Calculated properties

* CeRhIn5 intermetallic (P4/mmm): revTPSS conventional cell volume (Z = 1) 158.8 Å³, volume per atom 22.68 Å³
* CoPt7 intermetallic (Fm-3m): PET-OMat-S (machine-learned potential) cell volume V (Z = 4) 485.3 Å³
* HgCdZn3SeTe4 (Pm): PBEsol unit-cell volume 582.5 Å³, number of atoms in the cell 20, volume per atom 29.13 Å³
* Hf2TiO6 (P21/c): r²SCAN unit cell volume 399.6 Å³, number of formula units Z 4
* Ac2NOBr (I-4m2): PBEsol cell volume (Z = 2) 241.6 Å³
* TaNb3Ni4 intermetallic (I4mm): r²SCAN unit cell volume 229.6 Å³, number of formula units Z 2, volume per atom 14.35 Å³
* hafnium zirconium carbide Hf3ZrC4 (Pm-3m): r²SCAN unit cell volume 101.0 Å³, number of formula units Z 1, volume per atom 12.63 Å³
* cobalt tantalum oxide CoTa2O7 (Pnma): r²SCAN+U+rVV10 unit cell volume (Z = 4) 489.2 Å³, volume per atom 12.23 Å³
* Sc3CuNi2 intermetallic (P4/mmm): vdW-DF3-opt2 unit-cell volume 94.73 Å³, number of atoms in the cell 6
* Zn2OS (I-42d): r²SCAN cell volume (Z = 4) 244.3 Å³, volume per atom 15.27 Å³
* InGaPSb (P3m1): PBEsol cell volume 323.5 Å³, number of formula units Z 3
* gold indium telluride AuInTe2 (I-42m): GAM volume of the unit cell (16 atoms) 632.2 Å³
* zinc hafnium oxide ZnHfO3 (R3c): r²SCAN volume of the conventional unit cell (hexagonal axes) 346.2 Å³, number of formula units Z 6
* cotunnite-type PbBr2 (Pnma): RPBE unit cell volume 577.0 Å³, number of formula units Z 4
* niobium hafnium telluride NbHfTe4 (P-6m2): rev-vdW-DF2 unit cell volume 171.2 Å³, number of atoms in the cell 6
* BaHfAu2Ga2 intermetallic (P-6m2): r²SCAN+rVV10 cell volume 135.0 Å³, number of atoms in the cell 6, volume per atom 22.50 Å³